Calculated properties

When BiInO3 (010)/cubic C (110) is calculated with r2SCAN+rVV10, the ideal work of separation (W_sep) is 2.71 J/m2 and the shortest nearest-neighbor distance across the interface is 1.39 Å.
When SrSb2O6 (10-12)/monoclinic BiVO4 (010) is calculated with r2SCAN+rVV10, the ideal work of separation (W_sep) is 1.04 J/m2, the shortest nearest-neighbor distance across the interface is 2.07 Å and the interface dipole is 0.251 eV.
We ran r2SCAN+rVV10 on TiH2 (101)/MgGeN2 (010), lattice match 3 (remark: this method failed a lab check: work of separation) and found that its ideal work of separation (W_sep) is 1.85 J/m2.
We ran r2SCAN+rVV10 on Ta2O5 (110)/SnO (001) and found that its ideal work of separation (W_sep) is 0.52 J/m2, its shortest nearest-neighbor distance across the interface is 2.94 Å and its interface dipole is 0.82 eV.
We ran r2SCAN+rVV10 on I-43d Cu15Si4(110) on P63/mmc Zr(0001) and found that its ideal work of separation (W_sep) is 3.65 J/m2, its shortest nearest-neighbor distance across the interface is 2.54 Å and its contact potential difference Φ(Cu15Si4) − Φ(Zr) is 0.0684 eV.
We ran r2SCAN+rVV10 on LiOH (001)/TaON (100) and found that its ideal work of separation (W_sep) is 0.286 J/m2, its shortest nearest-neighbor distance across the interface is 1.95 Å and its interface dipole is -0.367 eV.
We ran r2SCAN+rVV10 on P-3c1 Mg4Ta2O9(0001) on R-3m Bi2GeTe4(0001) and found that its ideal work of separation (W_sep) is 0.38 J/m2, its shortest nearest-neighbor distance across the interface is 3.06 Å and its interface dipole is -0.03 eV.
When ZnTe (110)/TeO2 (101) is calculated with r2SCAN+rVV10, the ideal work of separation (W_sep) is 0.264 J/m2, the shortest nearest-neighbor distance across the interface is 1.94 Å and the interface dipole is 0.587 eV.